a bcc niobium(111)/trigonal lanthanum oxyselenide (0001) stack was studied in r²SCAN+rVV10 (remark: this method failed a lab check: work of separation), where its W$_{sep}$ equals 1.81 J/m^2.
Within r²SCAN+rVV10, a cubic lithium chloride (100)/tetragonal tin dioxide (100) stack is found to have a W$_{sep}$ of 0.459 J/m^2, a closest atomic contact across the interface of 1.84 Å and an interface dipole of -0.895 eV.
Cmce FeSi2(110) on P21/c Ba2TiO4(001) was studied in r²SCAN+rVV10, where its W$_{sep}$ equals 1.35 J/m^2, its closest atomic contact across the interface equals 1.76 Å and its interface dipole equals 3.17 eV.
Within r²SCAN+rVV10, a pyrite-type palladium diarsenide (100)/delafossite cuprous chromite (1$\bar{1}$02) stack (remark: this method failed a lab check: work of separation) is found to have a W$_{sep}$ of 1.10 J/m^2.